DFT results

Compound  Space group  Functional  Result
Sc6SiS4  Cmcm  DFT-r2SCAN  ρ × λ (worst axis) 35.9 ×10⁻¹⁶ Ω m²
Pd2PtTe4  C2/m  DFT-r2SCAN  ρ × λ (worst axis) 21.5 ×10⁻¹⁶ Ω m²
Ti11Rh4Zn9  Cmmm  DFT-r2SCAN  ρ × λ (worst axis) 58.3 ×10⁻¹⁶ Ω m²; transport spin polarization Pt 0.0 %
Ni2PdPt  Pmmm  DFT-r2SCAN  ρ × λ (worst axis) 7.18 ×10⁻¹⁶ Ω m²; transport spin polarization Pt 21 %
Sc4Ge2Sb  I-42d  DFT-r2SCAN  ρ × λ (worst axis) 43.3 ×10⁻¹⁶ Ω m²; transport spin polarization Pt 80 %
Ba2Pd3AuBi4  P-4m2  r²SCAN+rVV10  ρ × λ (worst axis) 36.8 ×10⁻¹⁶ Ω m²
PdPt3Ge2  Pmc21  DFT-r2SCAN  ρ × λ (worst axis) 46.6 ×10⁻¹⁶ Ω m²
Ta2IrB2  Immm  DFT-r2SCAN  ρ × λ (worst axis) 18.0 ×10⁻¹⁶ Ω m²